Computed values

We ran HSE on the (0001) surface of ScSb3Te6 (space group R-3m) (ending in Te over 3 Te, from the bulk band edges) and found that its surface EA is 4.3 eV.
We ran r²SCAN shifted to the HSE06 gap on Ag3Bi3TiS8 (space group #166) and found that its theoretical onset–gap separation (E_onset − E_gap) is 0.07 eV, its direct absorption onset at α = 10 μm⁻¹ is 1.46 eV, its direct contribution to the absorption coefficient at 589 nm is 22 per μm and its photovoltaic efficiency limit of a 0.5 μm film from direct optical transitions is 31.0 %.
We ran GGA-PBEsol on the point defect W(Ti) in Ti2Pt9In (space group #123) (1 out of 4) and found that its density of states N(E) averaged over approximately E_F ± 0.4 eV is 0.538 states/eV per atom.
When Ba3AlO (space group Pm-3m) is calculated with HSE, the density of states N(E) averaged over approximately E_F ± 0.2 eV is 0.816 states/eV per atom.
When Na3LiZr2O6 (space group #12) is calculated with r²SCAN, the m_h at 2° to [100] is 2.7 m0, the hole mass along the b-axis is 3.2 m0 and the hole effective mass at 2° from the normal to the ab plane is 8.7 m0.
When Al6Si5 (space group #167) is calculated with HSE (remark: without LO-TO splitting), the highest optical phonon frequency at Γ is 440 1/cm.
When LaSc3As4S4 (space group #6) is calculated with HSE, the crystal density is 4.708 g/cm^3, the average nearest-neighbor distance ⟨d_NN⟩ is 2.596 angstrom, the lattice parameter a is 6.787 angstrom, the unit-cell parameter b is 3.607 angstrom, the c lattice constant is 10.12 angstrom and the β (conventional cell) is 92.07 deg.
When Sr3Ca12Al (space group #123) is calculated with r²SCAN, the ħω_p is 2.43 eV, the rms electron group velocity at E_F is 3.29 ×10⁵ m/s, the figure of merit ρ_0λ is 30.6 ×10⁻¹⁶ Ω m², the ħω_p,min is 2.08 eV, the Drude plasma energy (maximum over directions) is 2.58 eV and the resistivity–mean free path product along the best axis is 28.1 ×10⁻¹⁶ Ω m².
We ran mBEEF on a (100)-oriented surface of Pb2Cd2SnSe5 (space group #166) (10.7 Å thick) and found that its surface EA is 4.3 eV.
When K3Tl2AcO6 (space group #12) is calculated with r²SCAN shifted to the HSE06 gap, the long-wavelength refractive index is 2.05, the ε_∞ is 4.19, the RI at 589 nm is 2.17, the optical anisotropy Δn in the long-wavelength limit is 0.129, the birefringence Δn at 589 nm is 0.159 and the direct absorption onset at α = 1 μm⁻¹ is 2.46 eV.
We ran B1WC on LiFeC2O6 (space group #148) (remark: not the ground state) and found that its theoretical width of the largest electronic gap close to E_F is 2.692 eV, its theoretical occupied-unoccupied gap is 2.692 eV and its largest local spin magnetic moment μ_spin is 4.193 μ_B.
When CaLa2Ga3 (space group P4/mmm) is calculated with r²SCAN, the lowest zone-centre optic mode frequency (negative when imaginary) is 58.05 1/cm.
When n-type carriers in Ge2Sb2Se5 (space group #164) is calculated with r²SCAN + spin-orbit coupling (remark: The undoped crystal's own electrons and holes change the coefficient by 10 μV/K or more up to 10¹⁹ per cm³ at 600 K and up to 10¹⁹ at 900 K, and the second set's often at heavier doping and lower temperature too. Those values, of which some even have their sign reversed, hang on the gap, and on giving electrons and holes the same relaxation time. r2SCAN usually makes a gap too narrow. HSE06 gives these bands a gap of 0.38 eV), the Seebeck coefficient S at T = 300 K and doping concentration 1e+18 cm⁻³ is -309 μV K⁻¹, the Seebeck coefficient S at T = 300 K and doping concentration 1e+19 cm⁻³ is -148 μV K⁻¹ and the Seebeck coefficient S at T = 300 K and doping concentration 1e+20 cm⁻³ is -57 μV K⁻¹.
We ran PBEsol+DMFT on Zr2Ti2C3 (space group #12) and found that its maximum long-time d-shell magnetic moment in the paramagnetic phase is 0.063 μ_B, its max. instantaneous d moment is 1.515 μ_B and its quasiparticle mass enhancement 1/Z is 1.070.
When La4Co3Al16 (space group P4/mmm) is calculated with r²SCAN, the Al 3p orbital occupancy per atom is 2.0 and the barycentre of the filled part of the Al 3p band referenced to the Fermi energy is -2.96 eV.
We ran r²SCAN+rVV10 on ZrNb2WC4 (space group R3m) and found that its atomic volume is 11 A^3/atom.
When InGa2AlP3Sb (space group Cm) is calculated with SG4, the atomic volume is 23 A^3/atom.
We ran r²SCAN on RhSi (space group P21/c) and found that its imaginary dielectric function ε_2 (interband only) at 3 eV is 17 and its imaginary dielectric function ε_2 (interband only) at 5 eV is 10.
We ran r²SCAN on InNbF6 (space group #148) and found that its electron Fröhlich parameter α_e is 18.7, its dimensionless Fröhlich hole–phonon coupling constant is 10.1 and its averaged LO-phonon energy E_LO is 26 meV.
We ran r²SCAN on YPt5Sb (space group #123) and found that its dimensionless electron–phonon coupling (EPC) strength λ is 0.12, its partial λ of the lowest three phonon branches relative to λ_tot is 41 %, its superconducting transition temperature is 0.00 K, its T_c^aniso is 0.00 K, its Sommerfeld constant γ including the electron-phonon factor (1 + λ) is 2.4 mJ/(K² mol of formula units) and its electronic density of states N(E_F) for both spin directions is 0.13 per eV per atom.
We ran GGA-PBEsol on the (11-20) surface of MnFe2Ni (space group P3m1) (6.1 Å film) (remark: doubtful: the cells may differ in a second way, such as a distortion that only some of them made, so their differences needn't come from the stated change) and found that its WF is 4.1 eV.
We ran r²SCAN+rVV10 on C13H13FO4 (space group #4) and found that its C 2p orbital occupancy per atom is 2.7, its C 2p-band center vs. VBM (occupied states) is -4.87 eV, its H 1s orbital occupancy per atom is 0.7, its H 1s-band center vs. VBM (occupied states) is -5.32 eV, its O 2p orbital occupancy per atom is 4.5 and its O 2p-band center vs. VBM (occupied states) is -3.68 eV.
When n-type carriers in Li2CeP2 (space group #164) is calculated with r²SCAN + spin-orbit coupling (remark: The undoped crystal's own electrons and holes change the coefficient by 10 μV/K or more up to 10¹⁹ per cm³ at 600 K and up to 10²¹ at 900 K, and the second set's often at heavier doping and lower temperature too. Those values, of which some even have their sign reversed, hang on the gap, and on giving electrons and holes the same relaxation time. r2SCAN usually makes a gap too narrow. HSE06 gives these bands a gap of 1.36 eV; The electrons are so heavy that they may hop rather than move in bands, which the calculation assumes), the Seebeck coefficient S at T = 900 K and doping concentration 1e+18 cm⁻³ is 562 μV K⁻¹, the Seebeck coefficient S at T = 900 K and doping concentration 1e+19 cm⁻³ is 562 μV K⁻¹, the Seebeck coefficient S at T = 900 K and doping concentration 1e+20 cm⁻³ is 259 μV K⁻¹ and the Seebeck coefficient S at T = 900 K and doping concentration 1e+21 cm⁻³ is -386 μV K⁻¹.
We ran GGA-PBEsol on Co2FeSi (space group Fm-3m) (-2.4% uniaxial strain along [001]) and found that its lowest zone-centre optic mode frequency (negative when imaginary) is 211.3 1/cm.
We ran N12 on Sr3Sc2O5Te (space group P4/mmm) and found that its c33 is 99.92 GPa, its c44 is 31.34 GPa, its Hill-averaged Poisson ratio is 0.284, its longitudinal acoustic velocity (polycrystalline average) is 5.327 km s⁻¹, its transverse elastic wave velocity in the polycrystal is 2.927 km s⁻¹ and its Debye temperature Θ_D from the average sound velocity is 378.4 K.
We ran HSE on InAsO4 (space group #141) and found that its ΔE_f is -1.4 eV atom⁻¹. In experiments on InAsO4 (phase not stated), the formation enthalpy is -233.8 kcal/mol (298 K).
When La2Bi4O9 (space group C2) is calculated with r²SCAN+rVV10, the bulk elastic modulus is 87 GPa.
We ran r²SCAN on Sr2Ca2SbBiO (space group #107) (-1% strain applied along the [001] axis) and found that its atomic volume is 28 A^3/atom.
We ran r²SCAN+rVV10 on BaPtAs (space group #198) and found that its imaginary dielectric function ε_2 (interband only) at 3 eV is 11 and its imaginary dielectric function ε_2 (interband only) at 5 eV is 5.7.
When Pt2TiGa (space group I4/mmm) is calculated with r²SCAN, the saturation magnetisation μ_0M_s is 0.17 T and the spin polarisation at the Fermi level is 29 %.
We ran r²SCAN, from the Fermi surface on Po2Te (space group #164) and found that its average Drude plasma frequency calculated with r2SCAN is 7.34 eV.
When amorphous Ge9Se81S10 is calculated with r²SCAN+rVV10 (remark: a learned potential made the glass; its conductivities tend to be high), the amorphous limit of thermal conductivity (Cahill–Pohl) at 300 K is 0.23 W/mK, the Cahill-Pohl minimum thermal conductivity at high temperature is 0.23 W/mK, the compressional wave velocity is 2.02 km s⁻¹ and the shear-wave velocity V_S is 1.05 km s⁻¹.